Computed values

1. W4Ag (I4/m): DFT (r2SCAN) volume of the conventional unit cell (10 atoms) 161.7 Å³
2. Li3Ca2TaS6 (C2/m): DFT (r2SCAN) cell volume V 471.1 Å³, number of formula units Z 2